α-B2Mo by PBEsol+DMFT → electronic heat capacity coefficient γ 4.125 mJ/(mol K²); vs measured: B2Mo (phase not stated): Sommerfeld coefficient 3.39 mJ/(mol K²)
Cs5PtAu2 [Pbam] by DFT-r2SCAN → energy above hull 39 meV/atom, cohesive energy 2.20 eV/atom, states at Fermi level 0.60 per eV per atom, unenhanced Sommerfeld coefficient 11.28 mJ/(mol K²), density 5.73 g/cm³, formation energy with spin-orbit coupling -0.157 eV/atom
CaGaZn3 [I4mm] by DFT-r2SCAN → energy above hull 21 meV/atom, cohesive energy 2.20 eV/atom, states at Fermi level 0.39 per eV per atom, unenhanced Sommerfeld coefficient 4.55 mJ/(mol K²), density 5.45 g/cm³
HfRuSi [P-6m2] by PBEsol+DMFT → electronic heat capacity coefficient γ 4.827 mJ/(mol K²)
Sr3CaZn4 [P4/mmm] by DFT-r2SCAN → energy above hull 45 meV/atom, cohesive energy 1.84 eV/atom, states at Fermi level 0.67 per eV per atom, unenhanced Sommerfeld coefficient 12.72 mJ/(mol K²), density 4.18 g/cm³
Mg2AlCr3S8 [R-3m] by DFT-r2SCAN → vibrational entropy (50 K) 14 J/(mol K), vibrational entropy (100 K) 69 J/(mol K), vibrational entropy (200 K) 207 J/(mol K), vibrational entropy (298 K) 321 J/(mol K), vibrational entropy (600 K) 547 J/(mol K), vibrational entropy (1000 K) 721 J/(mol K)
CMg2Y3 [Cmmm] by DFT-r2SCAN → energy above hull 45 meV/atom, cohesive energy 4.12 eV/atom, states at Fermi level 0.63 per eV per atom, unenhanced Sommerfeld coefficient 8.88 mJ/(mol K²), density 3.64 g/cm³
Mg3AlSn2 [Cmmm] by DFT-r2SCAN → energy above hull 147 meV/atom, cohesive energy 2.59 eV/atom, states at Fermi level 0.36 per eV per atom, unenhanced Sommerfeld coefficient 5.10 mJ/(mol K²), density 4.29 g/cm³, formation energy with spin-orbit coupling -0.047 eV/atom